Q: What does DFT (r2SCAN) give for cubic YbNiH₃ [Pm3̄m]?
A: The ħω_p (r²SCAN) is 4.01 eV, the electrical resistivity due to phonon scattering at 77 K, calculated with Ziman's formula and the r2SCAN functional is 0.49 uOhm cm, the r2SCAN relative temperature coefficient of the electron-phonon resistivity, d(ln ρ)/dT, at 300 K is 0.67 % per K, the Drude relaxation time at 300 K (r2SCAN) is 56.6 fs, the maximum-to-minimum directional resistivity ratio from the r²SCAN functional is 1 and the r2SCAN electron-phonon resistivity at 300 K in the lowest-resistivity direction is 5.38 uOhm cm.

Q: What does DFT (r2SCAN) give for rhombohedral Ca₂Pd₃Au [R3̄m]?
A: The ħω_p (r²SCAN) is 4.29 eV, the line resistivity at 8 nm linewidth and 300 K (square cross-section, r2SCAN) is 23.1 uOhm cm, the electrical resistivity due to phonon scattering at 77 K, calculated with Ziman's formula and the r2SCAN functional is 2.46 uOhm cm, the r2SCAN relative temperature coefficient of the electron-phonon resistivity, d(ln ρ)/dT, at 300 K is 0.35 % per K, the Drude relaxation time at 300 K (r2SCAN) is 21.4 fs and the electrical resistivity anisotropy ratio (max/min) is 1.61.